Crystal & Symmetry & Method & Absolute Raman scattering efficiency of the strongest line [×10⁻⁹ per cm per sr] & Combined scattering efficiency of all Raman-active modes [×10⁻⁹ per cm per sr] \\
\hline
antiperovskite SnCa$_{3}$O & Pm-3m & DFT (r2SCAN) & 0 & 0 \\